First-principles data

PBEsol run on orthorhombic HfO₆Pb₂Sn in Amm2 finished: cell volume V = 277.3 Å³, number of formula units Z = 2, volume per atom = 13.86 Å³
PET-OMat-S (machine-learned potential) run on tetragonal Cu₂HfSc₃ in P4/mmm finished: cell volume V (6 atoms) = 114.9 Å³
PET-OMat-S (machine-learned potential) run on hexagonal BP₂Ru₃Ti₃ in P6̄2m finished: cell volume V = 117.1 Å³, number of atoms in the cell = 9
rigid-ion Morse (force field) run on tetragonal Cu₂O₂Sr in I4₁/amd (remark: doubtful: it relaxed to a cell whose proportions differ from the given one's by over 8%) finished: cell volume V = 273.3 Å³, number of formula units Z = 4
r2SCAN run on Ag3TeS3F in R3m finished: cell volume V (hexagonal axes) = 567.7 Å³, number of formula units Z = 3, volume per atom = 23.65 Å³
AM05 run on tetragonal C₃MoNbTa in P4mm finished: cell volume V = 128.5 Å³, number of atoms in the cell = 12
r2SCAN run on YMn2B6 in Immm finished: cell volume V (18 atoms) = 164.2 Å³
r2SCAN run on tetragonal BiHo₅Ni₂ in I4/mcm finished: cell volume V = 773.8 Å³, number of atoms in the cell = 32, volume per atom = 24.18 Å³